DFT results

Formula  Space group  Functional  Result
ScMg2Ni  I4/mmm, #139  r2SCAN  width of the hyperbolic frequency range 0.00 eV; mean imaginary dielectric constant ε₂ due to interband transitions at wavelengths of 800 to 2500 nm 32
SrCaAgBi  F-43m  r²SCAN+rVV10 shifted to the HSE06 gap  refractive index extrapolated to infinite wavelength 8.10; optical permittivity ε_opt 65.6; index of refraction n for 589 nm light 3.24; direct absorption edge (α = 1 μm⁻¹) 0.17 eV; computed absorption onset energy minus bandgap 0.01 eV; direct absorption edge (α = 10 μm⁻¹) 0.47 eV